Computed values

PtCu (space group P-6m2) was studied in PBEsol, where its mean Fermi velocity equals 7.246 10⁵ m/s, its Drude plasma energy (mean over directions) equals 6.931 eV, its Drude plasma energy (in the basal plane) equals 7.644 eV, its Drude plasma energy (along c) equals 5.219 eV, its resistivity times mean free path, ρλ (mean over directions) equals 8.025 10⁻¹⁶ Ω m² and its resistivity times mean free path, ρλ (in the basal plane) equals 6.833 10⁻¹⁶ Ω m².
O4RuSe (space group C2/m) was studied in HSE06+D3, where its calculated band gap equals 2.22 eV.
Within r²SCAN+rVV10, zinc dihydroxide (Zn(OH)2) (space group P212121) is found to have a magnetic moment of 0.00 μB per atom.
lithium zinc orthosilicate (Li2ZnSiO4) (space group Cmc21) was studied in HSE06, where its calculated least direct gap equals 5.90 eV.
Within HSE06, LiAuGeO4 (space group Imma) is found to have a calculated band gap of 2.72 eV.
Within PET-OMAD-S (machine-learned potential), NbGa3 (space group I4/mmm) is found to have an elastic constant C44 of 61.07 GPa, a Poisson's ratio (Hill average) of 0.263, a longitudinal speed of sound in a polycrystal of 5.144 km/s, a transverse speed of sound in a polycrystal of 2.917 km/s and an elastic Debye temperature of 387.6 K.
antifluorite disodium selenide (space group Fm-3m) was studied in mBJ, where its hole mass (harmonic mean over directions) equals 1.481 m_e.
Within PET-OMAD-S (machine-learned potential), SrFI (space group P4/nmm) (remark: without LO-TO splitting) is found to have a highest zone-center phonon of 281 cm⁻¹.
beta-cobalt monoaluminide(110) (non-spin-polarized) was studied in PBE, where its work function equals 4.85 eV.
Yb2VO4 (space group P21/c) was studied in r²SCAN+U, where its density equals 9.30 g/cm³, its energy above competing phases equals 21 meV/atom and its states at Fermi level equals 1.06 per eV per atom.
Within PBEsol, AlAs5Ga2In2(11-20) (space group R3m) (thickness t = 4.1 Å) is found to have a surface electron affinity of 3.71 eV.
AgCsS (space group Cmcm) was studied in r²SCAN+rVV10, where its magnetic moment equals 0.00 μB per atom.